{"compound": "Cu2CdSiTeS3", "space_group": "Cm", "method": "r²SCAN", "mean LO phonon frequency ω_LO [meV]": 29}